Simulation summary

Q: What does r²SCAN+rVV10 give for monoclinic BaRaPdO$_{3}$ in C2/c, #15 (remark: doubtful: the cell and its end members may not have kept one structure)?
A: The energy of mixing ΔE$_{mix}$ (reference states: Ra$_{2}$PdO$_{3}$ and Ba$_{2}$PdO$_{3}$, both in space group Immm) is 5.651 meV atom⁻¹.